Calculated properties

Task: estimate the N12-SX result for Au3Sn (space group Fm-3m).
Answer: volume of the unit cell (Z = 4) 304.4 Å³

Task: estimate the CHGNet 0.3.0 (machine-learned potential) result for orthorhombic K2Se3 (potassium triselenide) (space group Cmc21) (remark: doubtful: it relaxed to a cell whose proportions differ from the given one's by over 8%).
Answer: volume of the conventional unit cell 673.2 Å³ and number of atoms in the cell 20